First-principles data

HSE06 hybrid DFT run on orthorhombic Cd2Zn2S3Se (Pmm2) finished: unit cell volume = 186.9 Å³, number of formula units Z = 1
r2SCAN meta-GGA run on hexagonal Mo3BaAs3 (P6_3/m) finished: unit cell volume (Z = 2) = 322.0 Å³
PET-OMAD-S (machine-learned potential) run on tetragonal CaN2 (calcium diazenide) (I4/mmm) finished: unit cell volume = 74.11 Å³, number of formula units Z = 2
r2SCAN meta-GGA run on monoclinic CuPtLa3 (C2/m) finished: unit cell volume (20 atoms) = 565.5 Å³
r²SCAN+U+rVV10 run on CuSb2Xe4F20 (I-4) finished: unit cell volume (54 atoms) = 948.8 Å³
DFT (PBEsol) run on tetragonal AlNiScN (P4/nmm) finished: unit cell volume = 101.2 Å³, number of formula units Z = 2
HSE06 hybrid DFT run on weberite CrNiNa2F7 finished: unit cell volume = 550.0 Å³, number of formula units Z = 4, volume per atom = 12.50 Å³
r2SCAN meta-GGA run on monoclinic GaZnAgSr (Cm) finished: unit cell volume = 189.9 Å³, number of atoms in the cell = 8